| crystal | space group | case | method | remark | result |
|---|---|---|---|---|---|
| HfO2 | Pca21 | F on O's site next to Sr on Hf's site | HSE06 hybrid DFT | - | E_b (Fermi energy at mid-gap, > 0 is attractive) 0.85 eV; E_b (neutral pair from neutral constituents, > 0 is attractive) 4.94 eV |
| A-La2O3 | - | Ge–O defect pair (Ge_{La}–O_{i}) | HSE06 hybrid DFT | the host may rearrange around O_i(+2) | E_b (Ge_{La} (q = +1) + O_{i} (q = +2) ⇌ (Ge_{La}–O_{i}) (q = +3), > 0 is attractive) -0.04 eV |
| monoclinic InGaZnO4 | #10 | vacancy–vacancy defect pair (V_{O}–V_{O}), an ordered alloy | HSE06 hybrid DFT | - | E_b (Fermi energy at the conduction band edge, > 0 is attractive) 0.15 eV; E_b (neutral pair from neutral constituents, > 0 is attractive) 0.15 eV |
| rutile TiO2 | #136 | Mg–H defect pair (Mg_{Ti}–H_{i}) | HSE06 hybrid DFT | sensitive to the host's soft mode; the host may rearrange around Mg_Ti–H_i(+1) | E_b (Mg_{Ti} (q = 0) + H_{i} (q = +1) ⇌ (Mg_{Ti}–H_{i}) (q = +1), > 0 is attractive) 0.30 eV |
| HfZrO4 | Pc | F on O's site next to a vacancy of Zr, an ordered alloy | r2SCAN meta-GGA | F_O–v_Zr(+1) can rearrange into a lower defect; the host may rearrange around F_O–v_Zr(+1); F_O–v_Zr can rearrange into a lower defect; v_Zr(0) can rearrange into a lower defect; the host may rearrange around v_Zr(0); v_Zr can rearrange into a lower defect | E_b (F_{O} (q = +1) + V_{Zr} (q = 0) ⇌ (F_{O}–V_{Zr}) (q = +1), > 0 is attractive) 0.55 eV |
| diamond cubic Si | Fd-3m | Au on Si's site next to interstitial Fe | HSE06 hybrid DFT | - | E_b (Au_{Si} (q = 0) + Fe_{i} (q = +1) ⇌ (Au_{Si}–Fe_{i}) (q = +1), > 0 is attractive) 0.81 eV; E_b (Au_{Si} (q = -1) + Fe_{i} (q = +1) ⇌ (Au_{Si}–Fe_{i}) (q = 0), > 0 is attractive) 1.06 eV; E_b (Au_{Si} (q = -1) + Fe_{i} (q = 0) ⇌ (Au_{Si}–Fe_{i}) (q = -1), > 0 is attractive) 1.02 eV |
| zircon-type HfSiO4 | - | Ti–vacancy defect pair (Ti_{Hf}–V_{Hf}) | HSE06 hybrid DFT | the host may rearrange around Ti_Hf–v_Hf(+2); the host may rearrange around v_Hf(+2) | E_b (Ti_{Hf} (q = 0) + V_{Hf} (q = +2) ⇌ (Ti_{Hf}–V_{Hf}) (q = +2), > 0 is attractive) 0.71 eV |
| beta-Ga2O3 | #12 | Be–S defect pair (Be_{Ga}–S_{O}) | PBE0 | S_O(+4) may not be converged; the host may rearrange around S_O(+4) | E_b (Be_{Ga} (q = -1) + S_{O} (q = +4) ⇌ (Be_{Ga}–S_{O}) (q = +3), > 0 is attractive) 2.73 eV |